## Ba1 Ge4 Lu1 Ru4 [P4/mmm, #123]
r2SCAN results
magnetization M: 0.00 Bohr magnetons per atom

## K5Sb2Br [I4/mcm]
r²SCAN+rVV10 results
magnetization M: 0.00 Bohr magnetons per atom